DFT results

r2SCAN+U run on MoLaSr₂O₆ (space group P2₁/c) finished: elastic constant (C44) = 52.7 GPa, elastic constant (C55) = 41.9 GPa, elastic constant (C66) = 63.0 GPa, elastic constant (C15) = 0.5 GPa, elastic constant (C25) = 13.9 GPa, elastic constant (C35) = -15.7 GPa
r2SCAN+rVV10 run on VTi₂Te₆ (space group C2/m) finished: elastic constant (C46) = 9.4 GPa
DFT-r2SCAN run on MgRhCuIn (space group F-43m) finished: elastic constant (C11) = 137 GPa, elastic constant (C12) = 116 GPa, elastic constant (C44) = 76.9 GPa
r2SCAN+rVV10 and r2SCAN run on Au₃La₃Sb₄ (space group I4̄3d) finished: elastic constant (C11) = 136 GPa, elastic constant (C12) = 55.0 GPa, elastic constant (C44) = 44.1 GPa
DFT-r2SCAN run on Al₁₁PdSr (space group C2/m) finished: elastic constant (C11) = 150 GPa, elastic constant (C12) = 52.0 GPa, elastic constant (C13) = 58.9 GPa, elastic constant (C22) = 148 GPa, elastic constant (C23) = 61.8 GPa, elastic constant (C33) = 98.0 GPa
DFT-r2SCAN run on Ga₂Co₂La (space group I4/mmm) finished: elastic constant (C11) = 157 GPa, elastic constant (C12) = 35.3 GPa, elastic constant (C13) = 58.8 GPa, elastic constant (C33) = 118 GPa, elastic constant (C44) = 39.7 GPa, elastic constant (C66) = 48.3 GPa
DFT-r2SCAN run on Ho(CH₃ON)₂(HCO₂)₃ (space group C2) finished: elastic constant (C11) = 82.4 GPa, elastic constant (C12) = 32.9 GPa, elastic constant (C13) = 29.2 GPa, elastic constant (C22) = 45.0 GPa, elastic constant (C23) = 26.6 GPa, elastic constant (C33) = 68.7 GPa
DFT-r2SCAN run on FeGe₄P₄ (space group P1) finished: elastic constant (C45) = 10.4 GPa, elastic constant (C46) = -6.5 GPa, elastic constant (C56) = 2.0 GPa
DFT-r2SCAN run on InRh₅Fe₄ (space group P4/mmm) finished: elastic constant (C11) = 296 GPa, elastic constant (C12) = 153 GPa, elastic constant (C13) = 160 GPa, elastic constant (C33) = 257 GPa, elastic constant (C44) = 106 GPa, elastic constant (C66) = 107 GPa
DFT-r2SCAN run on Ni₅SiSb (space group P4/mmm) finished: elastic constant (C11) = 281 GPa, elastic constant (C12) = 135 GPa, elastic constant (C13) = 150 GPa, elastic constant (C33) = 268 GPa, elastic constant (C44) = 79.9 GPa, elastic constant (C66) = 82.7 GPa
r2SCAN+rVV10 run on Sn₄SbTeSe₂ (space group P2/m) finished: elastic constant (C46) = 15.0 GPa
DFT-r2SCAN run on Cu₂NiLa₈ (space group C2/m) finished: elastic constant (C11) = 50.2 GPa, elastic constant (C12) = 36.1 GPa, elastic constant (C13) = 34.3 GPa, elastic constant (C22) = 48.7 GPa, elastic constant (C23) = 29.0 GPa, elastic constant (C33) = 55.2 GPa